Calculated properties

RbSe₃Tl (Cmc2₁) by r2SCANh -> magnetic moment 0.00 μB/formula unit
Ba6ZrO8 (Fm-3m) by r2SCAN+rVV10 -> magnetic moment per formula unit 0.00 μB